Calculated properties

r²SCAN run on SrAlTaO5 (C2/c) finished: magnitude of CQ(Al) = 2.29 MHz, highest pure quadrupole resonance frequency of aluminum = 0.618 MHz, EFG tensor eigenvalue Vzz for Ta = 12.7 ×10²¹ V/m², EFG asymmetry (Ta) = 0.90, magnitude of CQ(Ta) = 973 MHz, highest pure quadrupole resonance frequency of tantalum = 190 MHz
r2SCAN+rVV10 run on monoclinic TiMnS₄ (P2/m, No. 10) finished: magnitude of CQ(Ti) = 8.96 MHz, highest pure quadrupole resonance frequency of titanium = 1.92 MHz